Calculated properties

* Be4ZrN4 (Pnma): DFT-r2SCAN unit cell volume 312.1 Å³, number of atoms in the cell 36, volume per atom 8.670 Å³
* Ag₂CuAl (P2/m, No. 10): HISS unit cell volume 62.47 Å³, number of atoms in the cell 4, volume per atom 15.62 Å³
* epsilon-TeI₄: vdW-DF2 unit cell volume 3818 Å³, number of atoms in the cell 80, volume per atom 47.73 Å³
* stannite CuZn₂InS₄ (I4̄2m, No. 121): PET-OMat-S (machine-learned potential) unit cell volume 335.0 Å³, number of atoms in the cell 16
* Cu₄In₄Te₃SeS₄ (P1, No. 1): PET-OMat-S+D3(BJ) (machine-learned potential) unit cell volume 389.7 Å³, number of formula units Z 1
* LiBaHgF₆ (P312, No. 149): DFT-r2SCAN unit cell volume (9 atoms) 147.2 Å³, volume per atom 16.36 Å³
* Ru₃Cu (Pmm2, No. 25): DFT (LDA) unit cell volume (4 atoms) 50.98 Å³
* Nb₄TiMo₃ (P4/mmm, No. 123): DFT-PBEsol unit cell volume (8 atoms) 131.5 Å³
* B2 CsI: r²SCAN+D3(BJ) unit cell volume 95.31 Å³, number of atoms in the cell 2
* MgSnO₃ (P2₁/m, No. 11): r²SCAN+D3(BJ) unit cell volume (10 atoms) 135.6 Å³, volume per atom 13.56 Å³
* KLa₃O₂N₂ (Cm, No. 8): r²SCAN+rVV10 unit cell volume 294.7 Å³, number of atoms in the cell 16
* PbSi₃C₂Ge₂ (P3m1, No. 156): PBEsol+D3 unit cell volume (Z = 1) 138.9 Å³